Simulation summary

compound; symmetry; functional; lattice vibrational entropy at 50 K [J/(mol K)]; lattice vibrational entropy at 100 K [J/(mol K)]; lattice vibrational entropy at 200 K [J/(mol K)]; lattice vibrational entropy at 298 K [J/(mol K)]; lattice vibrational entropy at 600 K [J/(mol K)]; lattice vibrational entropy at 1000 K [J/(mol K)]
tetragonal Mg7NiO8; P4/mmm; r2SCAN+U; 3; 24; 122; 224; 461; 656
K2PdBrCl3; Amm2; r2SCAN+rVV10; 43.4; 110.6; 209.3; 273.7; 392.7; 480.9
triclinic Li4MoO5; P-1; r²SCAN; 5; 27; 94; 159; 306; 427
triclinic Gd7CoI12; P1; r2SCAN+rVV10; 210; 466; 782; 974; 1320; 1574
monoclinic Ag6V2O5(AsO4)2; C2/c; r²SCAN; 108; 248; 472; 639; 987; 1265
Ag3GeP7; P21/m; r²SCAN; 37; 107; 227; 317; 495; 632
SmCoGe2; Cmcm; r²SCAN; 14.4; 48.4; 102.4; 139.2; 206.8; 257.2
Dy2O2(CN2); P-3m1; r²SCAN; 9.8; 36.4; 92.4; 137.9; 237.3; 318.5
rhombohedral Ba3LaInS6; R-3c; r2SCAN+rVV10; 48; 144; 295; 395; 581; 720
trigonal CsW3Cl9; P-3; r2SCAN+U+rVV10; 68; 170; 335; 451; 668; 832
pyroxene CaNiGe2O6; -; r2SCAN+U; 9; 40; 117; 184; 330; 451
orthorhombic Ca3GeSe4; Pmm2; r2SCAN+rVV10; 34.4; 108.0; 220.8; 295.2; 432.0; 532.8
tetragonal CdP2; I4122; r²SCAN; 12.3; 32.1; 65.4; 90.0; 138.9; 176.4
tau-Zr(HPO4)2; -; r²SCAN; 22; 64; 144; 213; 373; 515
Fe7Co; P4/mmm; r²SCAN; 7.2; 44.0; 133.6; 201.6; 333.6; 434.4
monoclinic Ca2InRhO6; P21/c; r²SCAN; 10; 46; 131; 204; 358; 480